Simulation summary

At the r2SCAN+U+rVV10 level, Ni(NH3)2Br2 (C2/m) shows an electron m* (∥ c) of 1.7 m_e and an effective mass of electrons along the crystallographic b axis of 4.5 m_e.